Computed values

r²SCAN gives cubic Ca3 Er1 Pd4 (Im-3m) a unit cell volume (Z = 2) of 337.0 Å³.
PBEsol predicts that tetragonal As2 Ba2 Mg2 O1 (I4/mmm) has a conventional cell volume (Z = 2) of 323.1 Å³.
LAK predicts that CrZnAl2 (I-4m2) (remark: doubtful: a missing or small moment may come from starting with too little spin, or none) has a unit cell volume (Z = 2) of 109.9 Å³ and a volume per atom of 13.74 Å³.
PBEsol gives Ba3Sr3ZrO8 (C2/m) a volume of the conventional unit cell (Z = 2) of 562.8 Å³.
r²SCAN+U+rVV10 gives Mn2SnSiO6 (I41/acd) a unit-cell volume (160 atoms) of 1822 Å³ and a volume per atom of 11.39 Å³.
PBEsol predicts that NaCl-type calcium monoselenide has a cell volume V (8 atoms) of 202.2 Å³ and a volume per atom of 25.27 Å³.
AM05 gives wurtzite ZnTe (P63mc) a conventional cell volume (4 atoms) of 112.9 Å³.
r²SCAN+rVV10 gives tetragonal Ag1 Mn2 Te4 Tl1 (I-4) a volume of the conventional unit cell of 519.5 Å³ and a number of atoms in the cell of 16.